Calculated properties

When La2InAlO6 in P21/c is calculated with HSE06, the total spin moment is 0.00 μB per formula unit.
When NiBaC2O6 in R-3m is calculated with LDA+U (remark: not the ground state), the total magnetic moment per formula unit is 2.0 μB.
When Al27Cu9As18Se17S in Pmm2 is calculated with r²SCANh, the total magnetic moment per formula unit is 0.00 μ_B.
We ran r²SCAN on NaCaGd3Bi2Te2O13 in C2/m (remark: the magnetic order is undecided) and found that its total spin moment is 7.00 μB/formula unit.
We ran PBEsol on α-FeSO4 in Cmcm (remark: other calculations of this phase find no net moment) and found that its total spin moment per formula unit is 4.00 μB.
We ran r²SCAN on SrPF7 in P4/nmm and found that its magnetic moment is 0.00 μB/formula unit.
We ran HSE06 on CdAgI3 in R-3 and found that its net moment per formula unit is 0.00 μB.
We ran r²SCAN+U on VMnF6 in P-1 and found that its magnetic moment is 6.0 μB/formula unit.
We ran r²SCAN on VAlLiO3 in C2 and found that its total magnetic moment per formula unit is 0.00 μB.
When Ac3PN5 in I4/mcm is calculated with r²SCAN, the total magnetic moment is 1.00 μB/formula unit.
When Zn9CrMg4 in C2/m is calculated with PBE, the net magnetic moment is 0.00 μB/formula unit.
When ThNF in P4/nmm is calculated with r²SCAN+rVV10, the total spin moment is 0.00 μB per formula unit.